Formula, Space group, Functional, Energy above hull [meV/atom], Cohesive energy [eV/atom], Density [g/cm³]
monoclinic Sr5SiO4Br6, #15, r2SCAN, 0.0, 4.87, 4.36